* TiRu3O8 (Immm): DFT (r2SCAN) mean α_L (100 K) 1.3 10⁻⁶/K, mean α_L (200 K) 3.4 10⁻⁶/K, mean α_L (300 K) 4.8 10⁻⁶/K, mean α_L (400 K) 5.5 10⁻⁶/K, mean α_L (500 K) 6.0 10⁻⁶/K, mean α_L (700 K) 6.4 10⁻⁶/K
* La2YRh2 (P4/mbm): DFT (r2SCAN) real part of the relative permittivity at 633 nm 2.7, imaginary relative permittivity (2nk) at 633 nm 27
* C11H24N2O4 (P1): hybrid DFT (HSE06) computed bandgap energy 6.85 eV
* LaMg2NbN4 (Pmn2_1), C substituting for N (CN), site 2a at 0 0.14 0.53: r2SCAN with HSE06 band edges ZPL (e⁻ capture at q = 0) 2.02 eV, reorganization energy for electron capture by the q = 0 defect 0.44 eV, mean phonon energy ħω for electron capture at q = 0 67 meV, lower bound on the HR factor for electron capture at charge 0 6.6, emission peak energy for radiative electron capture in charge state 0 1.58 eV
* HfTi2Pd4Sb4 (I-42m): GW (G₀W₀@r2SCAN) computed minimum direct band gap 1.14 eV, quasiparticle renormalization factor Z at the VBM 0.71, Z factor at the conduction band edge 0.69, computed minimum direct band gap with spin-orbit coupling 1.11 eV
* PdTiO4 (I41md), Ti vacancy: hybrid DFT (HSE06) trap level E_t − E_v (+1/0) 1.05 eV, trap depth E_c − E_t (+1/0) 1.11 eV, trap level E_t − E_v (0/−1) 1.27 eV, trap depth E_c − E_t (0/−1) 0.89 eV, trap level E_t − E_v (−3/−4) 1.37 eV, trap depth E_c − E_t (−3/−4) 0.79 eV
* Pb3Ge5 (R3m): rSCAN (remark: doubtful: it includes the strain energy of another functional's geometry) formation energy 0.20 eV/atom
* Cs2Se (Fdd2): r2SCAN+rVV10 shifted to the HSE06 gap energy at which direct absorption first reaches 1 per micrometre 3.10 eV, computed E_onset − E_g 0.29 eV, energy at which direct absorption first reaches 10 per micrometre 3.66 eV, linear absorption coefficient (direct transitions, 589 nm) 0.00 per μm, η_max of an ideal 0.5 μm thick solar cell (direct transitions only) 3.1 %
* KTa(BO3)2 (R-3), (0001) surface: DFT (r2SCAN) surface ionization energy 4.94 eV
* In3AlSb4 (P-43m): r2SCAN+rVV10 square root of the per-axis mean-square displacement (MSD) of In at 0 K 0.043 Å, square root of the per-axis mean-square displacement (MSD) of Al at 0 K 0.056 Å, square root of the per-axis mean-square displacement (MSD) of Sb at 0 K 0.040 Å
* Ni3Fe (I4/mmm), on the lattice of Ni3Al: DFT (r2SCAN) net magnetic moment μ 1.28 Bohr magnetons per atom [experiment: unstrained Ni3Fe (Cu3Au type, Pm-3m): saturation moment per atom = 1.2 μB (ordered, approximate)]
* BaBe2Si2O7 (Pmn21): DFT (r2SCAN) effective mass of electrons along the crystallographic a axis 0.44 m₀, c-axis electron effective mass 0.47 m₀, electron effective mass along b 0.48 m₀
* ScZr3Ir2 (Pmc21): DFT (r2SCAN) ρλ along the worst axis 24.2 ×10⁻¹⁶ Ω m²
* BaMgPd2O6 (P-31m): DFT (r2SCAN) formation energy -1.57 eV/atom
* SrThBr6 (Pmma), Ta on Th's site, in the growth that favours it most: r2SCAN+rVV10 with HSE06 band edges defect formation energy at the valence band maximum (q = +2) 0.62 eV, defect formation energy at the valence band maximum (q = +1) 0.35 eV, defect formation energy at the valence band maximum (q = 0) 1.88 eV, defect formation energy at the valence band maximum (q = -1) 4.42 eV
* LaLuSc2O6 (Pmc2_1), temperature: 300: Boltzmann equation in PET-MAD, on a structure that the potential relaxed and DFT didn't MLIP-BTE lattice thermal conductivity κ_L in the best-conducting direction at 300 K 2.11 W/m-K, lattice thermal conductivity along the least conductive direction at 300 K (BTE, machine-learned potential) 1.50 W/m-K, lattice thermal conductivity anisotropy ratio κ_max/κ_min at 300 K (BTE, machine-learned potential) 1.41, isotopically pure mean κ_L at 300 K (MLIP, BTE) 1.77 W/m-K
* La5Sn13 (Immm): DFT (r2SCAN) ρλ along the worst axis 111 ×10⁻¹⁶ Ω m²
* CaPdAl6 (P4/mmm): SG4 B_0 81 GPa
* MgLaNi2As2 (P-3m1): MS0 formation energy -0.81 eV/atom
* Ba4SrZn5 (P4/mmm): DFT (r2SCAN) lightness in the CIE L*a*b* color space 82, colour parameter a* -2, yellowness (b*) -5, metric chroma C*_ab 6
* 1T-SnSeS, Ni substituting for Sn (NiSn): hybrid DFT (HSE06) trap level E_t − E_v (+2/0) 0.32 eV, trap depth E_c − E_t (+2/0) 1.30 eV, trap level E_t − E_v (0/−1) 1.07 eV, trap depth E_c − E_t (0/−1) 0.56 eV
* filled beta-Mn-type Mo3Pt2N (001), 3.4 Å film: DFT (r2SCAN) surface energy σ 2.73 J/m²
* Au4Zn2In (Cmcm): DFT (r2SCAN) computed SOC-corrected band gap 0.00 eV
* AgPdF6 (P-1): r2SCAN shifted to the HSE06 gap computed E_onset − E_g 0.19 eV, energy at which direct absorption first reaches 10 per micrometre 2.65 eV, linear absorption coefficient (direct transitions, 589 nm) 0.56 per μm, η_max of an ideal 0.5 μm thick solar cell (direct transitions only) 18.3 %
* ScAlN2 (Pna2_1): r2SCAN+rVV10 shear elastic modulus 65 GPa, Young's modulus E 171 GPa
* Pt (001) in contact with MgTiO3 (10−14): r2SCAN+rVV10 (remark: this method failed a lab check: a work of adhesion's change between two substrates) interface separation energy 1.12 J/m², min(W_sep, 2γ_metal) 1.12 J/m², Young's contact angle 124 degrees
* Ta6Mo2Os (C2/m): DFT (r2SCAN) average QTAIM charge of Ta 0.47 e, average QTAIM charge of Mo -0.51 e, average QTAIM charge of Os -1.84 e
* alpha-TiAu, +2.4% uniaxial strain along [001]: HISS computed bandgap energy 0.00 eV
* B3 MgTe, hole transport: HSE06 + spin-orbit coupling maximum PF/τ at 300 K 8.3 ×10¹⁰ W/(m K² s), maximum PF/τ at 600 K 25 ×10¹⁰ W/(m K² s), maximum PF/τ at 900 K 48 ×10¹⁰ W/(m K² s)
* FrRbVS3 (C2/m): hybrid DFT (HSE06) computed bandgap energy 2.04 eV
* Co6OF11 (Amm2): r2SCAN+U electron band mass 16.00 m₀
* Cd3HgS4 (Amm2): hybrid DFT (HSE06) ρ_calc 5.383 g/cc, mean nearest-neighbour (NN) spacing 2.553 Å, unit-cell edge length a 4.176 Å, cell length b 8.343 Å, c-axis length 11.79 Å, mean bond length between the S site and its 4 nearest neighbours 2.555 Å